First-principles data

crystal & space group & case & method & result \\
\hline
tetragonal ZrVAl$_{2}$ & P4/mmm & in the TiVAl$_{2}$ lattice & GGA-PBEsol & resistivity times mean free path, ρλ (in the basal plane) 11.28 10⁻¹⁶ Ω m²; resistivity times mean free path, ρλ (along c) 9.810 10⁻¹⁶ Ω m² \\
tetragonal AgSc$_{4}$Zr & P4/mmm & - & GGA-PBEsol & resistivity times mean free path, ρλ (in the basal plane) 12.31 10⁻¹⁶ Ω m²; resistivity times mean free path, ρλ (along c) 20.49 10⁻¹⁶ Ω m²; Poisson's ratio (Hill average) 0.295; longitudinal speed of sound in a polycrystal 4.823 km/s; transverse speed of sound in a polycrystal 2.599 km/s; elastic Debye temperature 308.2 K \\
tetragonal CoAl$_{3}$ & P4/mmm & in the TiAl$_{3}$ lattice & r²SCAN & resistivity times mean free path, ρλ (in the basal plane) 9.438 10⁻¹⁶ Ω m²; resistivity times mean free path, ρλ (along c) 10.67 10⁻¹⁶ Ω m² \\